- ScGeSbO6 (P42nm, #102): r²SCAN ε_inf 4.20, ε0 − ε∞ 9.87, RI 2.05, double refraction 0.107, below-bandgap Fresnel reflectance 0.118, optical polarizability 12.1 Å³ per formula unit
- LaNiO2 (P4/mmm), -2.4% biaxial strain in the (001) plane: HSEsol (remark: doubtful) V/N 12.3 Å3/atom
- YTi2Rh4Al (R-3m, #166): r²SCAN aluminum 3p occupation number per atom 2.2, DOS-weighted average of E − EF over occupied Al 3p states -3.97 eV
- nitrosyl hexafluorophosphate ((NO)(PF6)) (P21, #4), (001) surface: r2SCAN+rVV10 VBM depth below vacuum 9.85 eV
- SrCd2PtPb (I4mm, #107): MACE-MPA-0 (machine-learned potential) ΔEf -0.42 eV/atom
- Bi2In4S9(001) [P21/m] on top of Si(100) [Fd-3m], lattice match 4: r2SCAN+rVV10 with HSE06 band edges valence band step from Si to Bi2In4S9 -1.31 eV, conduction band step from Si to Bi2In4S9 -0.117 eV
- NbRh2Al3 (P4/mmm, #123), (001)-plane biaxial strain: +2%: HSE06 frequency of the lowest Γ-point optical mode (negative values denote imaginary frequencies) 111.2 cm^-1
- manganese disulphide (MnS2) (C2/m, #12): r2SCAN+rVV10 conduction-band effective mass 0.91 m0
- 2H-copper scandium oxide (P63/mmc, #194), Sc_{i} defect, under the most favorable growth conditions for the defect: r2SCAN with HSE06 band edges (remark: further charges may be stable) defect formation energy at the valence band maximum (q = +3) 1.84 eV, defect formation energy at the valence band maximum (q = +2) 3.77 eV, defect formation energy at the valence band maximum (q = +1) 5.76 eV, defect formation energy at the valence band maximum (q = 0) 8.22 eV, defect formation energy at the valence band maximum (q = -1) 10.62 eV, defect formation energy at the valence band maximum (q = -2) 13.57 eV
- CdI2 on MoS2: r2SCAN+rVV10 with HSE06 band edges (remark: this method failed a lab check: barrier for holes) valence band step from CdI2 to MoS2 0.445 eV
- CaPdF5 (C2/c, #15): r2SCAN shifted to the HSE06 gap long-wavelength refractive index 1.74, ε_inf 3.01, 589 nm refractive index 1.86, birefringence in the long-wavelength limit 0.340, birefringence at 589 nm 0.587, photon energy hν at the 1 per micron onset of direct absorption 3.00 eV
- LaNi2BiAs (P4/nmm, #129): r²SCAN V/N 19.6 Å3/atom
- (110)-oriented LaTa2Ru3 surface (P4/mmm, #123), 8.9 Å thin film: r²SCAN surface energy γ 2.03 J m⁻²
- SiGe(110) with a Pt2Si overlayer: r2SCAN with HSE06 band edges n-type barrier height 0.890 eV, p-type barrier height 0.144 eV
- Ni2Al (Fd-3m, #227), at the lattice parameters of Ni2In: PBEsol frequency of the lowest Γ-point optical mode (negative values denote imaginary frequencies) -50.30 cm^-1
- AgSb2F11 (I4/mcm, #140): r²SCAN elastic shear modulus 7.2 GPa, E-modulus 19.9 GPa, Poisson's ratio ν 0.39, density ρ 4.25 g/cm³, K 29.1 GPa, universal anisotropy factor AU 16
- SrLuCuS3 (Cmcm, #63), n-type carriers: HSE06 + spin-orbit coupling peak relaxation-time-normalized power factor at 300 K 3.5 ×10¹⁰ W/(m K² s), peak relaxation-time-normalized power factor at 600 K 10 ×10¹⁰ W/(m K² s), peak relaxation-time-normalized power factor at 900 K 18 ×10¹⁰ W/(m K² s)
- Ba4YMn3O12 (R-3m, #166): r2SCAN+U elastic shear modulus 48.1 GPa, E-modulus 127 GPa, Poisson's ratio ν 0.32, density ρ 5.95 g/cm³, K 118 GPa, universal anisotropy factor AU 0.90
- K6CdF8 (Fm-3m): r²SCAN zz component of the K electric-field-gradient tensor in its principal axis system 1.85 ×10²¹ V/m², η of the EFG at K 0.69, magnitude of e²qQ/h at the K site 2.70 MHz, max. NQR freq. (K) 1.45 MHz, zz component of the Cd electric-field-gradient tensor in its principal axis system 0.00 ×10²¹ V/m²
- LaMgFe4 (F-43m, #216): r²SCAN first-neighbor distance r(Fe–Fe) 2.53 Å, first-neighbor distance r(Mg–Fe) 3.02 Å, first-neighbor distance r(La–Fe) 3.04 Å
- Hf6IrN (P-1, #2): r²SCAN D(EF) 0.46 per eV per atom
- (010)-oriented GaAlSe3 surface (Cc, #9), terminated by half a layer of Ga2Se2, with AlSe2 beneath, from the bulk band edges: r2SCAN+rVV10 VBM depth below vacuum 6.34 eV
- InCr2VO6 (R3, #146): r2SCAN+U maximum sphere-projected spin moment 2.45 μ_B
- C22H14N8O14 (P-1): r2SCAN+rVV10 first-neighbor distance r(H–N) 1.04 Å, first-neighbor distance r(C–H) 1.08 Å, first-neighbor distance r(O–N) 1.23 Å, first-neighbor distance r(C–O) 1.24 Å, first-neighbor distance r(C–C) 1.37 Å
- R-3 Ba2BiSbO6(0001) on Fm-3m Na2S(111): r2SCAN+rVV10 with HSE06 band edges valence band step from Na2S to Ba2BiSbO6 0.53 eV
- Y2MgPt4Ga3 (P-4m2): r²SCAN average Y Bader charge 1.84 e, average Mg Bader charge 1.58 e, average Pt Bader charge -1.53 e, average Ga Bader charge 0.28 e
- Sr2Bi3 (Pnna, #52): HSE06 + spin-orbit coupling intrinsic electrical conductivity in the c direction divided by the relaxation time at 300 K 180 ×10¹⁸ per Ω m s, intrinsic electrical conductivity in the c direction divided by the relaxation time at 600 K 180 ×10¹⁸ per Ω m s, intrinsic electrical conductivity in the c direction divided by the relaxation time at 900 K 180 ×10¹⁸ per Ω m s
- BaVO3 (Cm, #8): HSE06 maximum absolute local magnetic moment on V (atomic-sphere integration) 1.25 μ_B
- Bi2OS2 (P4/nmm, #129): strained cells' levels (r2SCAN, without spin-orbit coupling) deformation potential constant E1 for electrons 5.2 eV
- Si0.7Zn0.3O1.7/4H-SiC interface: r2SCAN with hybrid band edges (remark: a learned potential made the glass; this method failed a lab check: barrier for electrons) conduction band step from 4H-SiC to Si0.7Zn0.3O1.7 1.40 eV
- KSrNb2O6F (Immm, #71): r²SCAN ε_inf 3.64, ε0 − ε∞ 21.4, RI 1.91, double refraction 0.247, below-bandgap Fresnel reflectance 0.098, optical polarizability 18.6 Å³ per formula unit
- ZrTiCu (I4mm, #107): r²SCAN unscreened free-electron (Drude) plasma energy 3.46 eV, minimum unscreened ħω_p over polarizations 2.94 eV, lowest bulk plasmon energy 15.63 eV, solar absorptivity of the opaque material 39 %, daylight transmission at 10 nm thickness 14 %, spectral width of the indefinite-permittivity range 0.00 eV